DFT results

Q: What does GGA-PBE give for HfGeSi₂O₈ (space group I-4m2)?
A: The unit cell volume is 249.5 Å³, the number of atoms in the cell is 24 and the volume per atom is 10.40 Å³.

Q: What does r²SCAN+rVV10 give for Cs₃Na₂SnP₃ (space group Cmce)?
A: The volume of the conventional unit cell is 2231 Å³, the number of atoms in the cell is 72 and the volume per atom is 30.99 Å³.

Task: estimate the GGA-PBEsol result for CoNiSb2 (space group P4mm).
Answer: cell volume (Z = 1) 65.94 Å³

Task: estimate the r²SCAN+rVV10 result for cubic BaCl₂.
Answer: conventional cell volume (12 atoms) 387.4 Å³ and volume per atom 32.28 Å³

Q: What does r²SCAN+rVV10 give for Ac4Pt3Te (space group P63/mmc)?
A: The cell volume (Z = 2) is 509.1 Å³ and the volume per atom is 31.82 Å³.

Q: What does r²SCAN give for FeB (space group Cmcm)?
A: The cell volume V (Z = 4) is 64.48 Å³.

Task: estimate the DFT-LDA result for BeAl (space group P-6m2).
Answer: volume of the unit cell 24.56 Å³ and number of formula units Z 1

Q: What does GGA-PBE give for pyrite-type PtBi₂ (space group Pa-3)?
A: The unit cell volume is 318.9 Å³ and the number of atoms in the cell is 12.

Q: What does GGA-PBEsol give for HfZr₄TiSn₂ (space group C2/m)?
A: The unit cell volume is 331.9 Å³ and the number of formula units Z is 2.

Task: estimate the r²SCAN+D3(BJ)-ATM result for ReO3-type ScF₃.
Answer: unit cell volume (Z = 1) 65.20 Å³

Q: What does HSE give for InGa2 (space group I4/mmm)?
A: The volume of the conventional unit cell is 127.5 Å³, the number of atoms in the cell is 6 and the volume per atom is 21.25 Å³.

Q: What does TM give for TaPt₆Sb (space group P4/mmm)?
A: The unit cell volume (8 atoms) is 127.7 Å³ and the volume per atom is 15.96 Å³.

Q: What does r²SCAN give for Ta2NiB2 (space group Immm)?
A: The cell volume is 109.9 Å³ and the number of atoms in the cell is 10.

Task: estimate the TPSS result for In₅GaAs₆ (space group Cm).
Answer: cell volume V (Z = 2) 676.8 Å³ and volume per atom 28.20 Å³

Task: estimate the r²SCAN+D3 result for pyrite-type OsS₂ (space group Pa-3).
Answer: cell volume V 177.2 Å³ and number of atoms in the cell 12

Q: What does HSE give for K₃TmO₃ (space group C2/m)?
A: The cell volume V is 598.9 Å³ and the number of atoms in the cell is 28.

Q: What does r²SCAN give for NaCa₂TcH₆ (space group Fm-3m)?
A: The unit cell volume (40 atoms) is 430.4 Å³.

Task: estimate the r²SCAN result for TiFe5 (space group P-3m1).
Answer: conventional cell volume 73.02 Å³ and number of atoms in the cell 6

Task: estimate the AM05 result for Li₂PbO₃ (space group C2/c).
Answer: volume of the unit cell 259.2 Å³ and number of formula units Z 4

Q: What does r²SCAN give for AuSn₈Sb (space group C222)?
A: The volume of the conventional unit cell is 551.2 Å³, the number of atoms in the cell is 20 and the volume per atom is 27.56 Å³.

Q: What does HSE give for La₂Ag₃Si (space group Pmm2)?
A: The volume of the unit cell (6 atoms) is 147.6 Å³.

Task: estimate the LAK result for TaP (space group P-62m).
Answer: conventional cell volume (6 atoms) 109.8 Å³

Q: What does GGA-PBEsol give for LaYHf₂O₇ (space group Imma)?
A: The conventional cell volume is 585.6 Å³ and the number of formula units Z is 4.

Q: What does SevenNet-l3i5 (machine-learned potential) give for Fe₃CoPdNi (space group Cm)?
A: The volume of the unit cell is 147.1 Å³, the number of formula units Z is 2 and the volume per atom is 12.26 Å³.